Simulation summary

With r2SCAN meta-GGA, we obtain for Ba2SrZn6 in P6/mmm a CIELAB lightness L* of 85, an a* coordinate in CIELAB color space of -7, a CIELAB b* (+ yellow, − blue) of 15 and a C* (CIELAB color) of 16.
Calculations on HfTa3Ga2 in Fmm2 with r2SCAN meta-GGA yield a CIELAB lightness L* of 76, an a* coordinate in CIELAB color space of 2, a CIELAB b* (+ yellow, − blue) of 0.00 and a C* (CIELAB color) of 2.
Calculations on Dy5Mg24 in I-43m with r2SCAN meta-GGA yield a CIELAB lightness L* of 87, an a* coordinate in CIELAB color space of 5, a CIELAB b* (+ yellow, − blue) of 1 and a C* (CIELAB color) of 5.
Calculations on Mg2Pd3Sn in Cmmm with r2SCAN meta-GGA yield a CIELAB lightness L* of 76, an a* coordinate in CIELAB color space of 8, a CIELAB b* (+ yellow, − blue) of 9 and a C* (CIELAB color) of 12.
With r2SCAN meta-GGA, we obtain for ScCuZn3 in P21/m a CIELAB lightness L* of 81, an a* coordinate in CIELAB color space of 0.00, a CIELAB b* (+ yellow, − blue) of 3 and a C* (CIELAB color) of 3.
With r2SCAN meta-GGA, we obtain for CuAgAu4 in C2/m a CIELAB lightness L* of 84, an a* coordinate in CIELAB color space of 6, a CIELAB b* (+ yellow, − blue) of 17 and a C* (CIELAB color) of 19.
Calculations on HfPt4Cu3 in I4/mmm with r2SCAN meta-GGA yield a CIELAB lightness L* of 79, an a* coordinate in CIELAB color space of 1, a CIELAB b* (+ yellow, − blue) of -5 and a C* (CIELAB color) of 5.
With r2SCAN meta-GGA, we obtain for RhCu in R-3m a CIELAB lightness L* of 85, an a* coordinate in CIELAB color space of 4, a CIELAB b* (+ yellow, − blue) of 2 and a C* (CIELAB color) of 5.
Calculations on Ta2MoIr in P4/mmm with r2SCAN meta-GGA yield a CIELAB lightness L* of 84, an a* coordinate in CIELAB color space of 0.00, a CIELAB b* (+ yellow, − blue) of 5 and a C* (CIELAB color) of 5.
With r2SCAN meta-GGA, we obtain for La2Co in C2/m a CIELAB lightness L* of 80, an a* coordinate in CIELAB color space of 0.00, a CIELAB b* (+ yellow, − blue) of 0.00 and a C* (CIELAB color) of 0.00.
Calculations on V2FeB2 in P4/mbm with r2SCAN meta-GGA yield a CIELAB lightness L* of 78, an a* coordinate in CIELAB color space of 1, a CIELAB b* (+ yellow, − blue) of 1 and a C* (CIELAB color) of 2.
Calculations on SrZn2In5 in Immm with r2SCAN meta-GGA yield a CIELAB lightness L* of 90, an a* coordinate in CIELAB color space of 0.00, a CIELAB b* (+ yellow, − blue) of 1 and a C* (CIELAB color) of 1.
With r2SCAN meta-GGA, we obtain for YAu2Al in P63/mmc a CIELAB lightness L* of 73, an a* coordinate in CIELAB color space of -1, a CIELAB b* (+ yellow, − blue) of 2 and a C* (CIELAB color) of 2.
Calculations on Pt4Ag in I4/mmm with r2SCAN meta-GGA yield a CIELAB lightness L* of 88, an a* coordinate in CIELAB color space of -2, a CIELAB b* (+ yellow, − blue) of 6 and a C* (CIELAB color) of 6.
With r2SCAN meta-GGA, we obtain for Sc6Pt5Al in P2/m a CIELAB lightness L* of 72, an a* coordinate in CIELAB color space of 5, a CIELAB b* (+ yellow, − blue) of 16 and a C* (CIELAB color) of 16.
With r2SCAN meta-GGA, we obtain for EuGe2 (europium digermanide) in Cmmm a CIELAB lightness L* of 78, an a* coordinate in CIELAB color space of -1, a CIELAB b* (+ yellow, − blue) of 3 and a C* (CIELAB color) of 4.
With r2SCAN meta-GGA, we obtain for La3Pd2In3 in P-62m a CIELAB lightness L* of 77, an a* coordinate in CIELAB color space of -2, a CIELAB b* (+ yellow, − blue) of 8 and a C* (CIELAB color) of 8.
Calculations on RhTeS2 in R-3m with r2SCAN meta-GGA yield a CIELAB lightness L* of 73, an a* coordinate in CIELAB color space of 6, a CIELAB b* (+ yellow, − blue) of 2 and a C* (CIELAB color) of 6.
Calculations on MgCuSi in P4/nmm with r2SCAN meta-GGA yield a CIELAB lightness L* of 61, an a* coordinate in CIELAB color space of 30, a CIELAB b* (+ yellow, − blue) of -19 and a C* (CIELAB color) of 35.
With r2SCAN meta-GGA, we obtain for Rh2AuSn2 in P4/mbm a CIELAB lightness L* of 74, an a* coordinate in CIELAB color space of -4, a CIELAB b* (+ yellow, − blue) of 3 and a C* (CIELAB color) of 5.
Calculations on Ag5CuSe4 in Immm with r2SCAN meta-GGA yield a CIELAB lightness L* of 58, an a* coordinate in CIELAB color space of -3, a CIELAB b* (+ yellow, − blue) of -8 and a C* (CIELAB color) of 8.
Calculations on TiZnSn in Cmmm with r2SCAN meta-GGA yield a CIELAB lightness L* of 77, an a* coordinate in CIELAB color space of -1, a CIELAB b* (+ yellow, − blue) of 3 and a C* (CIELAB color) of 3.
With r2SCAN meta-GGA, we obtain for Sc4HfAs5 in Immm a CIELAB lightness L* of 70, an a* coordinate in CIELAB color space of -2, a CIELAB b* (+ yellow, − blue) of 0.00 and a C* (CIELAB color) of 2.
Calculations on La3Cu4P4O2 in I4/mmm with r2SCAN meta-GGA yield a CIELAB lightness L* of 71, an a* coordinate in CIELAB color space of -6, a CIELAB b* (+ yellow, − blue) of -7 and a C* (CIELAB color) of 9.